First-principles data

## CdTe [P6422]
r²SCAN+rVV10 results
modulus of rigidity: 18.5 GPa
E: 49.2 GPa
negative ratio of transverse to axial strain: 0.33
mass density: 6.47 g/cc
bulk modulus: 47.8 GPa
universal anisotropy: 0.07
expt.: CdTe (F-43m): shear modulus 14.2 GPa; CdTe (zincblende, F-43m): Young's modulus 37 GPa, Poisson's ratio 0.41, density 5.87 g/cm³, bulk modulus 42 GPa

## SmIr2Si2 [I4/mmm, tetragonal]
DFT-r2SCAN results
modulus of rigidity: 115 GPa
E: 285 GPa
negative ratio of transverse to axial strain: 0.24
mass density: 11.7 g/cc
bulk modulus: 178 GPa
universal anisotropy: 0.18

## TaNiAs [Pnma, orthorhombic]
DFT-r2SCAN results
modulus of rigidity: 74.8 GPa
E: 200 GPa
negative ratio of transverse to axial strain: 0.34
mass density: 12.4 g/cc
bulk modulus: 206 GPa
universal anisotropy: 0.17

## Nb12MoSn3 [Pmmm, orthorhombic]
DFT-r2SCAN results
modulus of rigidity: 68 GPa
E: 181 GPa

## Rb2Mo3O9(SeO3) [P31c, trigonal]
DFT-r2SCAN results
modulus of rigidity: 20 GPa
E: 51 GPa

## AgCuHgGeSe4 [I-4, tetragonal]
r²SCAN+rVV10 results
modulus of rigidity: 17.3 GPa
E: 47.3 GPa
negative ratio of transverse to axial strain: 0.37
mass density: 6.47 g/cc
bulk modulus: 60.4 GPa
universal anisotropy: 0.98

## LiGeTe2 [P2/m, monoclinic]
r²SCAN+rVV10 results
modulus of rigidity: 15 GPa
E: 38 GPa

## KCuScTe3 [Cmcm, orthorhombic]
DFT-r2SCAN results
modulus of rigidity: 12 GPa
E: 30 GPa